First-principles data

compound  symmetry  theory  result
Mn2Sc2Se5  Cm  r²SCAN+rVV10  volume of the conventional unit cell 3296 Å³; number of atoms in the cell 144
cubic TaPd$_{5}$  F-43m  PBE  volume of the conventional unit cell 384.4 Å³; number of formula units Z 4; volume per atom 16.02 Å³
BaPb2S3  Immm  BLYP  volume of the conventional unit cell 372.9 Å³; number of formula units Z 2; volume per atom 31.08 Å³
Ga2AlBN4  Pm  PBEsol  volume of the conventional unit cell (8 atoms) 77.36 Å³
C9H4BrN3S2  P21/c  rVV10  volume of the conventional unit cell 977.4 Å³; number of atoms in the cell 76; volume per atom 12.86 Å³
cubic Zn$_{4}$Te$_{3}$S  P-43m  r²SCAN+rVV10  volume of the conventional unit cell (8 atoms) 206.1 Å³
tetragonal CsAgBr$_{3}$  I4/mmm  HSEsol  volume of the conventional unit cell 642.4 Å³; number of atoms in the cell 20
monoclinic Zn$_{3}$HgS$_{2}$Se$_{2}$  Cm  r²SCAN  volume of the conventional unit cell 362.4 Å³; number of formula units Z 2
rhombohedral MgHg$_{3}$STe$_{3}$  R3m  PBEsol  volume of the conventional unit cell (hexagonal axes) 767.3 Å³; number of atoms in the cell 24
orthorhombic NbV$_{2}$Si  Ama2  PET-MAD-S 1.6 (machine-learned potential)  volume of the conventional unit cell 224.8 Å³; number of formula units Z 4
monoclinic CaSnCl$_{4}$  C2/m  r²SCAN+rVV10  volume of the conventional unit cell (12 atoms) 341.6 Å³; volume per atom 28.46 Å³
Cu2SiSe2S  Cmc21  B3LYP  volume of the conventional unit cell 503.0 Å³; number of formula units Z 4
monoclinic Ca$_{2}$Mg$_{2}$Bi$_{3}$  C2/m  r²SCAN+rVV10  volume of the conventional unit cell 843.6 Å³; number of atoms in the cell 28
chalcopyrite AgInSe$_{2}$  -  r²SCAN  volume of the conventional unit cell 449.1 Å³; number of formula units Z 4; volume per atom 28.07 Å³
α-CO  -  PET-MAD-S 1.6+D3(BJ) (machine-learned potential)  volume of the conventional unit cell 164.1 Å³; number of formula units Z 4
rhombohedral CoAl$_{3}$O$_{6}$  R3  r²SCAN+U  volume of the conventional unit cell (hexagonal axes, 30 atoms) 255.6 Å³
tetragonal ZnCd$_{2}$F$_{2}$Br$_{4}$  I4/mmm  PBEsol  volume of the conventional unit cell (Z = 2) 523.8 Å³; volume per atom 29.10 Å³
AlBNAs  P3m1  r²SCAN+rVV10  volume of the conventional unit cell (8 atoms) 117.0 Å³; volume per atom 14.63 Å³
rhombohedral ZnCdSn$_{2}$O$_{6}$  R3  r²SCAN  volume of the conventional unit cell (hexagonal axes) 355.8 Å³; number of formula units Z 3
α-Zr  P6$_{3}$/mmc  r²SCAN  volume of the conventional unit cell 47.01 Å³; number of atoms in the cell 2
tetragonal SrAl$_{2}$S$_{4}$  I422  HSE12  volume of the conventional unit cell 329.4 Å³; number of formula units Z 2
tetragonal Ag$_{4}$Pd$_{4}$Ge  I4/mmm  PBEsol  volume of the conventional unit cell 278.3 Å³; number of formula units Z 2
tetragonal NaMg$_{2}$Ta$_{3}$O$_{10}$  P4/mmm  PBE  volume of the conventional unit cell (Z = 1) 227.3 Å³
Na3RuH7  P42/mnm  HSE06  volume of the conventional unit cell 474.8 Å³; number of formula units Z 4; volume per atom 10.79 Å³